First-principles data

stannite SnBeCu₂S₄, missing beryllium atom, at the defect's most favorable μ limit; r²SCAN with HSE06 band edges (remark: further charges may be stable); formation energy with Fermi level in mid gap: 0.86 eV
K7BaY2B15O30 (R32), F on O's site, site 18f at 0.04 0.15 0.63, in the growth that favours it most; r²SCAN with HSE06 band edges; formation energy with Fermi level in mid gap: 0.44 eV
fergusonite LaNbO4 (C2/c), Mg on La's site, in the growth that favours it most; r²SCAN with HSE06 band edges; formation energy with Fermi level in mid gap: 1.23 eV
Ba₂Li₂SbAs (P6̄m2, no. 187), substitutional carbon impurity at the arsenic site, at the defect's most favorable μ limit; r²SCAN+rVV10 with HSE06 band edges; formation energy with Fermi level in mid gap: 2.99 eV